Calculated properties

Formula	Symmetry	Theory	Result
SrYCuSe3	Cmcm	DFT-r2SCAN	volume of the unit cell 588.1 Å³; number of atoms in the cell 24; volume per atom 24.51 Å³
TiPt2S2Se4	P3m1	r2SCAN+D3(BJ)	volume of the unit cell 188.7 Å³; number of atoms in the cell 9
SnNbSe4	C2/m	rev-vdW-DF2	volume of the unit cell (Z = 2) 303.6 Å³
CsSnPS4	Pnma	r2SCAN+rVV10	volume of the unit cell 756.3 Å³; number of formula units Z 4